Computed values

At the DFT-LDA level, KTaO3 in Pm-3m shows a volume of the conventional unit cell of 61.86 Å³ and a number of formula units Z of 1.

According to SevenNet-0 (machine-learned potential), hexagonal ZrO in P-62m, No. 189 has a volume of the conventional unit cell of 76.33 Å³ and a number of atoms in the cell of 6.

According to vdW-DF2, BaGeF6 in R-3m, No. 166 has a volume of the conventional unit cell (hexagonal axes) of 353.9 Å³ and a number of formula units Z of 3.

According to DFT (r2SCAN), CaNdNi4P4 in P4/mmm, No. 123 has a volume of the conventional unit cell (10 atoms) of 144.2 Å³ and a volume per atom of 14.42 Å³.